We ran GGA-PBEsol on CoZrH3 (Cmcm) and found that its cell volume V (20 atoms) is 152.7 Å³.
We ran PET-OMAD-S (machine-learned potential) on AlCsBr4 (Pnma) and found that its volume of the unit cell (24 atoms) is 896.0 Å³.
When Cu3Ni (Pmm2) is calculated with r²SCAN, the unit-cell volume (4 atoms) is 44.74 Å³ and the volume per atom is 11.18 Å³.
When NiCo4Fe (P4/mmm) is calculated with r²SCAN, the unit cell volume (Z = 1) is 66.18 Å³ and the volume per atom is 11.03 Å³.